Simulation summary

Q: What does HSE06 give for a neutral vacant La site (Vac_La) (next to 3 Sb and 3 Te) in La6BiSb3Te2 (P-1, no. 2) (36-site supercell, all Δμ = 0 relative to the elemental phases) (remark: doubtful: it includes the strain energy of another functional's geometry)?
A: The formation energy E_f is 3.12 eV.

Q: What does TM give for a neutral Ga-on-As antisite (next to 3 Ga and 1 In) in In2Ga2P3As (Pm) (32-atom cell, from the pure elements) (remark: doubtful: it includes the strain energy of another functional's geometry)?
A: The formation energy E_f is 1.94 eV.